Computed values

When ScRe2 (P6_3/mmc) is calculated with PBEsol+SOC, the electron–phonon mass-enhancement parameter λ is 0.51, the share of the total EPC constant due to the three lowest-frequency phonon branches is 8 %, the superconducting critical temperature Tc is 1.6 K, the superconducting critical temperature Tc (anisotropic calculation) is 1.8 K, the superconducting transition temperature from the McMillan formula is 1.7 K and the critical temperature Tc estimated with the Allen–Dynes equation is 1.8 K. As measured, it has a superconducting temperature of 4.2 K (MgZn2 type).

When BiInF4 (I4_1/amd) is calculated with r2SCAN, the E_f is -2.24 eV atom⁻¹.